DFT results

Task: estimate the r2SCAN result for tetragonal Li₂Cu₂O₉S₂ [P4₂].
Answer: calculated smallest direct gap 1.25 eV

Q: What does r2SCAN+rVV10 give for monoclinic BaSe₂F₁₀ [C2/c]?
A: The calculated smallest direct gap is 5.38 eV.